Calculated properties

Ge2 Ni2 Pd1 [Immm] by r2SCAN meta-GGA -> optical reflectivity R at 450 nm 44 %, optical reflectivity R at 550 nm 50 %, optical reflectivity R at 633 nm 54 %, optical reflectivity R at 650 nm 55 %
Mn1 P1 V1 [P-62m] by r2SCAN meta-GGA -> optical reflectivity R at 450 nm 51 %, optical reflectivity R at 550 nm 58 %, optical reflectivity R at 633 nm 59 %, optical reflectivity R at 650 nm 60 %
Bi1 La2 Sb1 [R-3m] by r2SCAN+rVV10 -> optical reflectivity R at 450 nm 39 %, optical reflectivity R at 550 nm 37 %, optical reflectivity R at 633 nm 36 %, optical reflectivity R at 650 nm 36 %
VMoGaC [P63mc] by r2SCAN meta-GGA -> optical reflectivity R at 450 nm 51 %, optical reflectivity R at 550 nm 47 %, optical reflectivity R at 633 nm 42 %, optical reflectivity R at 650 nm 42 %
Ag1 Ga11 Sn1 [C2/m] by r2SCAN meta-GGA -> optical reflectivity R at 450 nm 88 %, optical reflectivity R at 550 nm 88 %, optical reflectivity R at 633 nm 88 %, optical reflectivity R at 650 nm 88 %
As2 Ga2 Sr1 [R-3m] by r2SCAN+rVV10 -> optical reflectivity R at 450 nm 42 %, optical reflectivity R at 550 nm 41 %, optical reflectivity R at 633 nm 38 %, optical reflectivity R at 650 nm 38 %
La5 N2 Sn2 [P4/mmm] by r2SCAN+rVV10 -> optical reflectivity R at 450 nm 42 %, optical reflectivity R at 550 nm 44 %, optical reflectivity R at 633 nm 42 %, optical reflectivity R at 650 nm 42 %
In12 Ni1 Sc4 [Im-3m] by r2SCAN meta-GGA -> optical reflectivity R at 450 nm 61 %, optical reflectivity R at 550 nm 62 %, optical reflectivity R at 633 nm 64 %, optical reflectivity R at 650 nm 64 %
CaCu2Si2 [I4/mmm] by r2SCAN meta-GGA -> optical reflectivity R at 450 nm 38 %, optical reflectivity R at 550 nm 33 %, optical reflectivity R at 633 nm 44 %, optical reflectivity R at 650 nm 46 %
Mg1 Ru4 Ta3 [I4/mmm] by r2SCAN meta-GGA -> optical reflectivity R at 450 nm 56 %, optical reflectivity R at 550 nm 54 %, optical reflectivity R at 633 nm 53 %, optical reflectivity R at 650 nm 53 %
La1 Sc1 Si1 [I4/mmm] by r2SCAN meta-GGA -> optical reflectivity R at 450 nm 44 %, optical reflectivity R at 550 nm 49 %, optical reflectivity R at 633 nm 48 %, optical reflectivity R at 650 nm 49 %
Ba2 Ge3 Zn1 [P6₃/mmc] by r2SCAN meta-GGA -> optical reflectivity R at 450 nm 44 %, optical reflectivity R at 550 nm 42 %, optical reflectivity R at 633 nm 47 %, optical reflectivity R at 650 nm 48 %
CaNiH3 [Pm-3m] by r2SCAN meta-GGA -> optical reflectivity R at 450 nm 22 %, optical reflectivity R at 550 nm 14 %, optical reflectivity R at 633 nm 29 %, optical reflectivity R at 650 nm 63 %
Al2 Au2 La1 Mg1 [P-3m1] by r2SCAN meta-GGA -> optical reflectivity R at 450 nm 50 %, optical reflectivity R at 550 nm 50 %, optical reflectivity R at 633 nm 48 %, optical reflectivity R at 650 nm 49 %
As1 Se3 Ta3 [P6₃/m] by r2SCAN meta-GGA -> optical reflectivity R at 450 nm 35 %, optical reflectivity R at 550 nm 41 %, optical reflectivity R at 633 nm 43 %, optical reflectivity R at 650 nm 44 %
Al1 Ga4 Sr2 Zn3 [P-4m2] by r2SCAN meta-GGA -> optical reflectivity R at 450 nm 54 %, optical reflectivity R at 550 nm 56 %, optical reflectivity R at 633 nm 54 %, optical reflectivity R at 650 nm 53 %